[DFT-PBE] rock salt HfC in Fm-3m: unit-cell volume (8 atoms) = 101.1 Å³, volume per atom = 12.63 Å³
[DFT-PBE] InP: unit-cell volume = 210.6 Å³, number of formula units Z = 4
[revTPSS] Ti2VN3 in C2/m: unit-cell volume = 221.8 Å³, number of atoms in the cell = 24
[DFT-r2SCAN] LaY2Mg2 in I4/mmm: unit-cell volume (10 atoms) = 305.7 Å³
[DFT-PBE] rhombohedral Ge2TeSe in R3m: unit-cell volume (hexagonal axes) = 312.1 Å³, number of formula units Z = 3, volume per atom = 26.01 Å³
[DFT-PBEsol] Ag3AuC4N4S4 in P1: unit-cell volume = 284.5 Å³, number of formula units Z = 1
[rVV10] triclinic CuAlCOCl4 in P-1: unit-cell volume = 366.6 Å³, number of formula units Z = 2
[DFT-PBE] Mg2PCl in P-4m2: unit-cell volume = 112.7 Å³, number of atoms in the cell = 4
[SCAN+rVV10] tetragonal BaRhIrSi2 in I-4m2: unit-cell volume = 199.7 Å³, number of formula units Z = 2
[r2SCAN+rVV10] monoclinic C11H11N3O2 in Cc: unit-cell volume = 995.8 Å³, number of formula units Z = 4
[r2SCAN+U] monoclinic Cu5Al3F24 in P2/m: unit-cell volume = 474.2 Å³, number of formula units Z = 1, volume per atom = 14.82 Å³
[DFT-PBEsol] monoclinic ScTaO4 in C2/c: unit-cell volume (24 atoms) = 260.7 Å³
[DFT-HSE06] tetragonal VWCo2Sb2 in P-4m2: unit-cell volume = 100.3 Å³, number of formula units Z = 1
[DFT-PBEsol] Zr3V in Fm-3m: unit-cell volume = 318.0 Å³, number of atoms in the cell = 16, volume per atom = 19.88 Å³
[r2SCAN+rVV10] monoclinic Li2Ba2CeSe5 in C2/m: unit-cell volume (Z = 2) = 544.0 Å³
[MACE-MPA-0 (machine-learned potential)] cubic ordered Ni2Sn0.5Si0.5O4 in F-43m: unit-cell volume (56 atoms) = 595.5 Å³, volume per atom = 10.63 Å³